First-principles data

Within DFT (r2SCAN), Ba2BiCmO6 (No. 14) is found to have a F_vib including zero-point energy at 50 K of 45 meV atom⁻¹, a F_vib including zero-point energy at 100 K of 41 meV atom⁻¹, a F_vib including zero-point energy at 200 K of 25 meV atom⁻¹, a F_vib including zero-point energy at 298 K of -1 meV atom⁻¹, a F_vib including zero-point energy at 600 K of -120 meV atom⁻¹ and a F_vib including zero-point energy at 1000 K of -336 meV atom⁻¹.
Within DFT (r2SCAN), La2O2(SeO4) (C2/c) is found to have a F_vib including zero-point energy at 50 K of 63 meV atom⁻¹, a F_vib including zero-point energy at 100 K of 61 meV atom⁻¹, a F_vib including zero-point energy at 200 K of 50 meV atom⁻¹, a F_vib including zero-point energy at 298 K of 31 meV atom⁻¹, a F_vib including zero-point energy at 600 K of -65 meV atom⁻¹ and a F_vib including zero-point energy at 1000 K of -248 meV atom⁻¹.